CuAu-I ordered InGaAs2(001) (P-4m2, #115), half a plane of Ga termination above As, from the bulk band edges
functional: DFT-HSE06
surface electron affinity: 4.3 eV